Computed values

At the r2SCAN level, RuNb3P6O24 (R3) shows an other spins edge below the valence band top of 0.41 eV and an other spins edge above the conduction band bottom of 0.18 eV.
According to r2SCAN+rVV10, Y4Sr2Sb3N2 (I4/mmm) has a reflectance (450 nm) of 33 %, a reflectance (550 nm) of 29 %, a reflectance (633 nm) of 30 % and a reflectance (650 nm) of 31 %.
At the r2SCAN level, SnInLaCa (Pmmm) shows a width of hyperbolic range of 0.00 eV and a mean interband ε2 from 800 to 2500 nm of 29.
At the HSE06 level, Pt3Se8 (R-3) shows a calculated band gap of 0.00 eV.
According to r2SCAN, RhIn3 (Cmcm) has a field gradient Vzz (Rh) of -3.70 ×10²¹ V/m² and a field gradient's asymmetry (Rh) of 0.90.
According to r2SCAN, VBaP2 (P4/nmm) (remark: doubtful: so small a gap may close between the k-points) has a calculated band gap of 0.04 eV.
According to r2SCAN, BaZn (Pm-3m) has a density of states within about 0.2 eV of the Fermi level of 0.765 states/eV per atom, a mean Fermi velocity of 6.247 10⁵ m/s, a Drude plasma energy (mean over directions) of 4.968 eV and a resistivity times mean free path, ρλ (mean over directions) of 13.63 10⁻¹⁶ Ω m².
At the r2SCAN level, Co3Ru3Mo2 (Amm2) shows a calculated band gap of 0.00 eV.
According to r2SCAN, MoTaSi (P-62m) has a reflectance (450 nm) of 55 %, a reflectance (550 nm) of 59 %, a reflectance (633 nm) of 55 % and a reflectance (650 nm) of 55 %.
At the r2SCAN level, non-crystalline Fe62Y25B13 (remark: a learned potential made the glass) shows a density of 6.069 g/cm³ and a formation energy of 0.075 eV/atom.
At the HSE06 + spin-orbit coupling level, valence-band holes in BaGe4O9 (P321) shows a Seebeck coefficient at 600 K (doping 1e+18 per cm³) of 800 μV/K, a Seebeck coefficient at 600 K (doping 1e+19 per cm³) of 601 μV/K, a Seebeck coefficient at 600 K (doping 1e+20 per cm³) of 403 μV/K and a Seebeck coefficient at 600 K (doping 1e+21 per cm³) of 202 μV/K.
At the r2SCAN+rVV10 level, HgEuGeSe4 (Ama2) shows a band centre from the valence band top (filled shells, Ge 4s) of -10.66 eV, an electrons per atom (filled shells, Ge 4p) of 2.2, an electrons per atom (filled shells, Se 4p) of 4.6 and a band centre from the valence band top (filled shells, Se 4p) of -3.52 eV.